Calculated properties

Task: estimate the r2SCAN result for PtRhLaP₂ (#129).
Answer: elastic shear modulus 67.0 GPa, tensile modulus 176 GPa, Poisson's coefficient ν 0.31, theoretical density 9.44 g/cc, bulk modulus −V(∂P/∂V) 154 GPa and universal anisotropy index A^U 0.16

Task: estimate the r2SCAN result for Pt₁₅Mn₄Ti (#123).
Answer: ρλ figure of merit along the worst transport axis 14.5 ×10⁻¹⁶ Ω m² and spin polarisation of the current 5 %

Q: What does SevenNet-l3i5 (machine-learned potential) give for AlNiCoNb (#216) (uniaxial [111] strain of +1%)?
A: The elastic strain energy is -0.922 meV atom⁻¹ and the uniaxial stress (+ tensile, − compressive) is -0.269 GPa.

Q: What does r2SCAN give for GaLaCa₂S₅ (#11)?
A: The volume is 24.1 A^3/atom.

Q: What does GW (G0W0@PBEsol) give for SrCaHf2O6 (Imm2)?
A: The calculated band gap is 5.88 eV.

Task: estimate the r2SCAN result for Ni₂CaB₂ (#15).
Answer: bulk elastic modulus 143 GPa

Q: What does r2SCAN+rVV10 give for amorphous Sb35Ge7Te58 (remark: a learned potential made the glass; this method failed its lab check; its conductivities tend to be low)?
A: The vibrational thermal conductivity at 600 K in the Allen–Feldman model is 0.160 W m-1 K-1.

Task: estimate the r2SCAN+rVV10 result for InAu₂GeTe₄ (#82).
Answer: ε″ (interband, 0.5 eV) 0.77, ε″ (interband, 0.75 eV) 4.4, ε″ (interband, 1 eV) 13, ε″ (interband, 1.25 eV) 7.0, ε″ (interband, 1.5 eV) 5.5 and ε″ (interband, 2 eV) 12

Q: What does r2SCAN give for Cu₂NaO₄ (#13)?
A: The magnetic moment is 0.00 Bohr magnetons per atom.

Task: estimate the r2SCAN+rVV10 result for a neutral Te vacancy in Bi2Cd3Al2Te3 (R3m).
Answer: ΔM_tot per vacancy 0.00 Bohr magnetons

Q: What does r2SCAN+rVV10 give for Si₁₄C₅₁H₃₅ glass (at.%, 2.189 g/cc) (remark: a learned potential made the glass)?
A: The tensile modulus is 156.014 GPa, the bond length (mean) is 1.704 Å, the ΔE_form is 0.224 eV atom⁻¹ and the hydrostatic stress (compression positive) is 7.706 GPa.

Q: What does r2SCAN+rVV10 shifted to the HSE06 gap give for Pb₂AgCsCl₆ (#1)?
A: The refractive index at 589 nm in a direction 31° from the b axis is 2.00, the refractive index for 589 nm light polarised at an angle of 22° to the a-axis is 2.04 and the index of refraction at 589 nm for light polarized 37° from the c-axis is 2.06.

Q: What does r2SCAN give for Sc₂MnBaS₅ (#11)?
A: The theoretical density is 3.51 g/cc, the energy relative to competing phases is 39 meV atom⁻¹ and the cohesive energy Ec is 5.13 eV atom⁻¹.

Task: estimate the r2SCAN+rVV10 with HSE06 band edges result for tetragonal molybdenum disilicide (001) deposited on monoclinic CuNbO₃(110) (remark: this method failed a lab check: a barrier's change between two metals on one substrate).
Answer: n-SBH 0.70 eV and p-SBH 1.54 eV

Task: estimate the r2SCAN+SOC result for SnNb₂Ti (#131).
Answer: niobium orbital moment m_orb for S ∥ c -0.003 Bohr magnetons and Nb orbital magnetic moment (spin quantization axis along a) -0.001 Bohr magnetons

Q: What does r2SCAN give for cadmium monoxide (CdO) (#194) (at 300 kelvin)?
A: The ω at 50% κph accumulation (100 nm grains) is 70 1/cm and the ω at 90% κph accumulation (100 nm grains) is 150 1/cm.

Task: estimate the r2SCAN result for the V_{Ru}× defect in RuNb₃ (#123) (calculated in a cell of 32 atoms).
Answer: electronic density of states near the Fermi level (within about 0.4 eV) 0.674 states/eV per atom

Q: What does rVV10 give for ordered Si₀.₅Ge₀.₅O₂ (#88)?
A: The lowest Γ-point phonon frequency excluding acoustic modes (imaginary reported as negative) is 85.67 1/cm.

Q: What does HSE06 give for the Li_{Zn}–V_{In} center in indium gallium zinc oxide (InGaZnO₄) (#10) (alloy in an ordered configuration) (remark: the host may rearrange around Li_Zn–v_In(-1); Li_Zn–v_In can rearrange into a lower defect)?
A: The metastable E(1-/2-) - E_VBM is 2.03 eV and the metastable E_CBM - E(1-/2-) is 0.95 eV.

Task: estimate the SevenNet-l3i5 (machine-learned potential) result for VCo7 (P-6m2) (remark: without LO-TO splitting).
Answer: highest optical phonon frequency at Γ 298 1/cm

In experiments on V2S3 (monoclinic), the density is 4.7 g/cm³.
Task: estimate the r2SCAN result for V2S3 (P-1).
Answer: theoretical density 3.82 g/cc

Q: What does r2SCAN+rVV10 give for AlFe₇ (#139)?
A: The magnetic moment is 2.19 Bohr magnetons per atom.

Task: estimate the r2SCAN+rVV10 result for Bi₄Sc₂Ca₃ (#12).
Answer: real part of the dielectric function at 633 nm 8.3 and imaginary part of the dielectric constant at a wavelength of 633 nm 15

Task: estimate the r2SCAN result for Ru₂Ta (#65).
Answer: small-sphere absorption in water over the 400–700 nm range 8.6 μm²/μm³ and small-sphere absorption in water over the 700–1350 nm range 4.4 μm²/μm³

Q: What does PBEsol+D3(BJ) give for Ga5AsSb4 (Cm) (remark: doubtful: it includes the strain energy of another functional's geometry)?
A: The E_f is -0.09 eV atom⁻¹.

Q: What does r2SCAN give for Ga₃Rh₂ (#139)?
A: The small-sphere absorption in water over the 400–700 nm range is 14 μm²/μm³ and the small-sphere absorption in water over the 700–1350 nm range is 6.8 μm²/μm³.

Task: estimate the r2SCAN result for V₂NbS (#63).
Answer: average Nb Bader charge 0.59 e, average V Bader charge 0.56 e and average S Bader charge -1.71 e

Q: What does DD-RSH-CAM give for the V_{O} defect in tetragonal arsenic anhydride (Wyckoff 8b, (x, y, z) = (0.16, 0.26, 0.77)) (remark: further charges may be stable)?
A: The E(2+/0) - E_VBM is 3.56 eV and the E_CBM - E(2+/0) is 2.29 eV.

Task: estimate the r2SCAN+U result for Ti₂CoO₄ (#88).
Answer: theoretical density 4.64 g/cc and energy relative to competing phases 193 meV atom⁻¹

Q: What does r2SCAN+rVV10 give for In₄SbTe₃ (#139)?
A: The antimony 5p band centre (filled states only, Fermi level at zero) is -2.71 eV, the Te 5s orbital occupancy per atom is 1.7, the tellurium 5s band centre (filled states only, Fermi level at zero) is -11.63 eV, the Te 5p orbital occupancy per atom is 4.3 and the tellurium 5p band centre (filled states only, Fermi level at zero) is -3.29 eV.

Task: estimate the r2SCAN result for Ga₃ZnLa₃Ge₂ (#189).
Answer: elastic stiffness constant C11 85.4 GPa, elastic stiffness constant C12 65.4 GPa, elastic stiffness constant C13 48.1 GPa, elastic stiffness constant C33 127 GPa and elastic stiffness constant C44 50.8 GPa

Task: estimate the r2SCAN result for MgCuO₂ (#67).
Answer: maximum spin moment within an atomic sphere 0.55 Bohr magnetons and relative energy of the lowest-lying non-altermagnetic spin structure (lowest altermagnet taken as zero) -36 meV per magnetic atom